Simulation summary

Rb2BaP2O6 (space group C2/m) / r2SCAN / E_hull: 31 meV atom⁻¹ / E_coh: 5.09 eV/atom / ρ_calc: 3.91 g/cc
Sc3Ni8Rh (space group R3m) / r2SCAN / saturation magnetisation μ_0M_s: 0.19 T / Fermi-level spin polarization: -46 %
H4PbNCl3 (space group R3), under 4 GPa pressure / r2SCAN (remark: without LO-TO splitting) / highest phonon wavenumber at q = 0 (without LO–TO splitting): 3431 1/cm
melt-quenched amorphous Hf22.4La13.1O64.5 / r²SCAN+rVV10 (remark: a learned potential made the glass) / density d: 8.14 g/cc
Hf4Ni3P8 (space group P-4m2), (111) surface, no spin / r2SCAN / E_surf: 1.43 J/m²
Mo3S2Se2Te2 (space group P3m1) / vdW-DF-cx (remark: doubtful: it includes the strain energy of another functional's geometry) / ΔE_f: -0.44 eV/atom
fluorite CaF2, F interstitial (F_{i}) / r²SCAN with HSE06 band edges / zero-phonon line for electron capture in charge state 0: 7.41 eV / reorganisation energy λ for electron capture by a centre of charge 0: 2.17 eV / mean phonon energy ħω for electron capture at q = 0: 46 meV / lower bound to the Huang-Rhys S factor for electron capture at a centre in charge state 0: 47.4 / emission maximum assuming radiative electron capture by a center of charge 0: 5.23 eV
GaAl3BN5 (space group R3m), keeping the InAl3BN5 lattice / r2SCAN / m_h* (harmonic average over directions): 0.650 m_0